Calculated properties

At the PET-MAD-S 1.6 (machine-learned potential) level, V2WCN2 (space group #156) shows a Voigt–Reuss–Hill shear modulus of 233.6 GPa, a Hill-averaged Young's modulus of 557.4 GPa, an elastic tensor component C11 of 592.4 GPa, an elastic tensor component C12 of 162.0 GPa, an elastic tensor component C13 of 112.1 GPa and an elastic tensor component C33 of 778.9 GPa.
According to r²SCAN, intermetallic ScCuSn (space group #186) has a magnetization M of 0.0 μB/atom.
At the MEAM (force field) level, rocksalt titanium monocarbide (+1.6% biaxial strain parallel to (001)) shows a strain energy of 9.613 meV atom⁻¹ and a ⟨σ∥⟩ (tension positive) of 8.622 GPa.
At the GGA-PBEsol level, lutetium hafnium boride (Lu2HfB6) (space group #166) shows a ρ of 10.47 g/cm^3, a ⟨dNN⟩ of 2.064 angstrom, an a of 5.514 angstrom, a lattice constant c of 10.72 angstrom, an average nearest-neighbor distance around Lu (CN = 12) of 2.566 angstrom and an average nearest-neighbor distance around Hf (CN = 12) of 2.560 angstrom.
According to PBE+D3(BJ), a neutral Se vacancy (site 3 of 3) in nevskite (BiSe) (space group P-3m1) (36-atom cell, Bi-rich) has a formation energy of 1.2 eV.
At the r2SCAN+rVV10 level, LiY3SiSe7 (space group #173) shows a formation energy of -1.7 eV/atom.
At the r2SCAN+rVV10 level, dibasic lead sulfate (space group #63) shows a formation energy of -1.5 eV/atom. When Pb3O2(SO4) (P21/m) is measured, the formation enthalpy is -334.4 kcal/mol (298 K).
At the MACE-MPA-0 (machine-learned potential) level, strontium scandium titanium oxide (SrSc2TiO6) (space group #155) shows a formation energy of -3.2 eV/atom.